First-principles data

1. 2H-AlN layer (5 µm, 3e16 cm⁻³ doping): Band-to-band tunnelling model with HSE06 gap and PBE momentum matrix elements log10 tunnel current at BV -10.1 A/cm²